DFT results

r²SCAN+U+rVV10 gives Zn2MnI6 in C2/m an absolute local spin moment on Mn including SOC of 4.60 μ_B. r2SCAN predicts that F12 I1 Rb6 in R-3, no. 148 has a net spin magnetisation including spin-orbit coupling of 1.00 μB per formula unit.